DFT results

According to r2SCAN meta-GGA, DyZnAl (space group P63/mmc) (remark: 4f moments left out) has a net moment of 0.00 μB/formula unit.